Compound	Symmetry	Theory	Result
BiZnF5	No. 15	r2SCAN shifted to the HSE06 gap	static refractive index n(0) 1.61; ion-clamped dielectric constant 2.60; index of refraction at 589 nm 1.63; long-wavelength Δn 0.025; birefringence value (Δn) at λ = 589 nm 0.024; reciprocal dispersive power 37
MgB2S4	No. 14	r2SCAN shifted to the HSE06 gap	static refractive index n(0) 2.22; ion-clamped dielectric constant 4.92; index of refraction at 589 nm 2.29; long-wavelength Δn 0.045; birefringence value (Δn) at λ = 589 nm 0.051; reciprocal dispersive power 25
CaOsF6	No. 148	r2SCAN shifted to the HSE06 gap	static refractive index n(0) 1.54; ion-clamped dielectric constant 2.36; index of refraction at 589 nm 1.56; long-wavelength Δn 0.023; birefringence value (Δn) at λ = 589 nm 0.048; direct absorption onset at α = 1 μm⁻¹ 2.36 eV
C4H12O6P2	No. 2	r2SCAN+rVV10 shifted to the HSE06 gap	static refractive index n(0) 1.56; ion-clamped dielectric constant 2.43; index of refraction at 589 nm 1.57; long-wavelength Δn 0.037; birefringence value (Δn) at λ = 589 nm 0.039; reciprocal dispersive power 77
Rb3Tl3HgF8	No. 166	r2SCAN shifted to the HSE06 gap	static refractive index n(0) 1.67; ion-clamped dielectric constant 2.79; index of refraction at 589 nm 1.70; long-wavelength Δn 0.006; birefringence value (Δn) at λ = 589 nm 0.007; reciprocal dispersive power 28
LiH2SeI	No. 51	r2SCAN+rVV10 shifted to the HSE06 gap	static refractive index n(0) 1.95; ion-clamped dielectric constant 3.80; index of refraction at 589 nm 2.01; long-wavelength Δn 0.236; birefringence value (Δn) at λ = 589 nm 0.275; reciprocal dispersive power 22
Ag2HgSnTe3S	No. 8	r2SCAN+rVV10 shifted to the HSE06 gap	static refractive index n(0) 3.39; ion-clamped dielectric constant 11.5; index of refraction at 589 nm 3.17; long-wavelength Δn 0.265; birefringence value (Δn) at λ = 589 nm 0.498; direct absorption onset at α = 1 μm⁻¹ 0.58 eV
LaAmCl6	No. 174	r2SCAN+rVV10 shifted to the HSE06 gap	static refractive index n(0) 1.89; ion-clamped dielectric constant 3.57; index of refraction at 589 nm 1.94; long-wavelength Δn 0.076; birefringence value (Δn) at λ = 589 nm 0.116; reciprocal dispersive power 15
SrPbAc2O6	No. 146	r2SCAN shifted to the HSE06 gap	static refractive index n(0) 2.02; ion-clamped dielectric constant 4.08; index of refraction at 589 nm 2.08; long-wavelength Δn 0.039; birefringence value (Δn) at λ = 589 nm 0.044; reciprocal dispersive power 23
BaCoCl4	I41/amd	r2SCAN+U+rVV10 shifted to the HSE06 gap	static refractive index n(0) 1.66; ion-clamped dielectric constant 2.76; index of refraction at 589 nm 1.69; long-wavelength Δn 0.033; birefringence value (Δn) at λ = 589 nm 0.035; reciprocal dispersive power 40
K2Ni2HfSe4	No. 2	r2SCAN shifted to the HSE06 gap	static refractive index n(0) 3.17; ion-clamped dielectric constant 10.0; index of refraction at 589 nm 3.06; long-wavelength Δn 1.190; birefringence value (Δn) at λ = 589 nm 1.543; direct absorption onset at α = 1 μm⁻¹ 1.01 eV
AgPuMo2O8	No. 82	r2SCAN shifted to the HSE06 gap	static refractive index n(0) 2.27; ion-clamped dielectric constant 5.17; index of refraction at 589 nm 2.42; long-wavelength Δn 0.079; birefringence value (Δn) at λ = 589 nm 0.100; direct absorption onset at α = 1 μm⁻¹ 2.34 eV